Simulation summary

Na3Ni2SbO6 (C2/m); r2SCAN+DMFT at 600 K, paramagnetic; largest instantaneous local moment along one axis by DMFT 1.92 μB; paramagnet's largest lasting local moment along one axis by DMFT 1.89 μB; gap of the paramagnet by DMFT 4.0 eV
Hf2MoO6 (P-1); PBEsol+DMFT at 600 K, paramagnetic; largest instantaneous local moment along one axis by DMFT 2.19 μB; paramagnet's largest lasting local moment along one axis by DMFT 1.83 μB; gap of the paramagnet by DMFT 0.57 eV